DFT results

We ran G0W0 from HSE06 on beta-B2O3 (space group Cmc21) and found that its lowest direct HSE06+G0W0 bandgap is 12.75 eV and its excess of the smallest direct quasiparticle bandgap over the fundamental one in one-shot GW from HSE06 is 0.26 eV.